[HSE06] CaMgGe [Pnma, #62], point defect Li_Mg: trap level E_t − E_v (0/-1) = 0.00 eV, trap depth E_c − E_t (0/-1) = 0.29 eV
[WC] PdSi2P3 [Imm2, #44], point defect As_P (next to 2 Pd and 2 Si), 1 in 15: density of states within about 0.4 eV of the Fermi energy = 0.154 states/eV per atom
[r²SCAN] Na2S5 [Pnma, #62], at 300 K: phonon thermal conductivity = 0.86 W m-1 K-1, k_L (no isotope scattering) = 0.86 W m-1 K-1, polycrystalline lattice thermal conductivity (100 nm grain size) = 0.77 W m-1 K-1, thermal diffusivity due to phonons = 0.53 mm²/s, volumetric heat capacity at constant volume = 1.62 MJ/(m³ K), heat-capacity-weighted mean anharmonic linewidth relative to frequency (%) = 5.8
[r²SCAN] YCuP2 [Fmm2, #42]: Im ε_inter at ħω = 3 eV = 15, Im ε_inter at ħω = 5 eV = 9.0
[r²SCAN+rVV10] hexagonal Mg(0001)/perovskite CaSnO3(100) junction (remark: this method failed a lab check: work of separation): work of interfacial separation = 2.38 J/m^2
[r²SCAN+U] Ag5Mn2Cl12 [C2/m, #12]: ħω_p = 1.28 eV, square root of the mean-square Fermi velocity = 1.92 ×10⁵ m/s, product of resistivity and mean free path = 68.7 ×10⁻¹⁶ Ω m², ω_p,min = 0.49 eV, maximum plasma frequency = 1.91 eV, electrical resistivity times electron mean free path (ρ·λ) for transport along the best axis = 37.8 ×10⁻¹⁶ Ω m²
[r²SCAN] VPd12Ag3 [P4/mmm]: mean net atomic charge of V from Bader analysis = 1.32 e, mean net atomic charge of Pd from Bader analysis = -0.15 e, mean net atomic charge of Ag from Bader analysis = 0.15 e
[r²SCAN+rVV10] La2Au2Bi [P4/mbm, #127]: E_form = -0.95 eV per atom